DFT results

Within r2SCAN, SrZnPdF6 [P312] is found to have a formation energy relative to the convex hull of 42 meV/atom, a cohesive energy E$_{c}$ of 4.12 eV atom⁻¹ and a ρ$_{calc}$ of 4.58 g/cm³.